DFT results

Zr6In5Sn in No. 71 was studied in r2SCAN, where its colour CIELAB (L*) equals 74, its colour CIELAB (a*) equals 3, its colour CIELAB (b*) equals 1 and its colour CIELAB (C*) equals 3.